Computed values

DFT (r2SCAN) gives Cs3SiTe3 [C2/m] a volume per atom of 46.7 Å³ per atom.
DFT (r2SCAN) gives Ta8CoSi3 [P4/nnc] (remark: the magnetic order is undecided) a largest atomic magnetic moment of 0.56 μB, a saturation magnetisation μ_0M_s of 0.00 T, a Fermi-level spin polarization magnitude of 0.00 % and a ferromagnetic stabilization energy relative to the lowest competing magnetic order of -3 meV per magnetic atom.
r2SCAN+rVV10 with HSE06 band edges gives P-3m1 Ag2BaS2(0001) on F-43m SiC(110) a valence band offset ΔE_v (positive if lower in SiC) of 0.54 eV and a conduction band offset ΔE_c (positive if lower in SiC) of 0.31 eV.
r2SCAN+rVV10 predicts that melt-quenched amorphous Si0.61La0.39O1.31N0.33 (remark: a learned potential made the glass) has a minimum thermal conductivity κ_min at 300 K from the Cahill model of 0.91 W/m·K, a high-temperature amorphous limit of thermal conductivity (Cahill–Pohl) of 1.0 W/m·K, a longitudinal wave velocity of 5.14 km s⁻¹ and a transverse sound velocity of 2.72 km s⁻¹.
DFT (r2SCAN) gives NbNiSi2 [P4/nmm] a volume per atom of 13.7 Å³ per atom.
r2SCAN+rVV10 predicts that Li2PbGeTe4 [Cm] has an energy above the ground-state hull of 36 meV atom⁻¹, an atomization energy per atom of 3.10 eV/atom, a crystal density of 5.55 g cm⁻³ and an energy of formation including the spin-orbit interaction of -0.524 eV/atom.
hybrid DFT (HSE06) gives SrAgBi [P-6m2] a lowest q = 0 optical phonon frequency ν_opt (minus sign if imaginary) of 37.89 1/cm.
DFT (r2SCAN) predicts that TiMoRh6 [P4/mmm] has a Drude plasma frequency of 5.47 eV, a Fermi velocity v_F (rms) of 5.65 ×10⁵ m/s, a figure of merit ρ_0λ of 9.88 ×10⁻¹⁶ Ω m², a minimum plasma frequency of 5.43 eV, a largest principal value of ω_p of 5.49 eV and a resistivity × MFP along the best axis of 9.73 ×10⁻¹⁶ Ω m².
PET-OMat-S (machine-learned potential) gives Rh2NiCu5 [C2/m] a lowest q = 0 optical phonon frequency ν_opt (minus sign if imaginary) of -88.95 1/cm.
r2SCAN+rVV10 predicts that CsCeS2 [P6_3/mmc] has a first-neighbor distance r(Ce–S) of 2.88 Å and a first-neighbor distance r(Cs–S) of 3.50 Å.
hybrid DFT (HSE06) predicts that TaNbSe3 [P2_1/m] has a theoretical band gap of 0.00 eV.
DFT (r2SCAN) predicts that Be2SnGeP4 [I-4] has a B_0 of 84 GPa.